HfZrO4 (space group Pc), Ga on Hf's site next to Si on Hf's site, an ordered alloy
functional: HSE06
remark: the host may rearrange around Ga_Hf–Si_Hf(+1)
binding energy (positive if they attract) (Ga_Hf(0) + Si_Hf(+1) → Ga_Hf–Si_Hf(+1)): 0.44 eV

polar orthorhombic hafnium(IV) oxide (space group #29), Mg-on-Hf substitution paired with an Y-on-Hf substitution (Mg_Hf–Y_Hf)
functional: HSE06
remark: the host may rearrange around Mg_Hf(0)
binding energy (positive if they attract) (between neutral defects): 1.07 eV

4H-carborundum (space group #186), N-on-C substitution paired with a Si-site vacancy (N_C–V_Si)
functional: r2SCAN
remark: N_C–v_Si can rearrange into a lower defect; v_Si(-4) may not be converged; v_Si can rearrange into a lower defect
binding energy (positive if they attract) (N_C(+1) + v_Si(-4) → N_C–v_Si(-3)): 3.46 eV

α-quartz SiO2 (space group P3221), vacancy of Si next to interstitial Li
functional: HSE06
remark: the host may rearrange around v_Si–Li_i(-1); the host may rearrange around v_Si(-2)
binding energy (positive if they attract) (v_Si(-2) + Li_i(+1) → v_Si–Li_i(-1)): 3.95 eV

cubic diindium trioxide, W-on-In substitution paired with an In-site vacancy (W_In–V_In)
functional: r2SCAN
remark: the host may rearrange around W_In–v_In(+3)
binding energy (positive if they attract) (W_In(+3) + v_In(0) → W_In–v_In(+3)): 1.32 eV

beta-trisilicon tetranitride, O-on-N substitution paired with antisite Si on the N sublattice (O_N–Si_N)
functional: PBE0
binding energy (positive if they attract) (O_N(+1) + Si_N(+1) → O_N–Si_N(+2)): -0.68 eV
binding energy (positive if they attract) (O_N(+1) + Si_N(-1) → O_N–Si_N(0)): 0.73 eV